Calculated properties

## Ca2PbSnO6 (P21/c)
DFT-r2SCAN results
average distance between Ca and its 8 nearest neighbours: 2.553 Å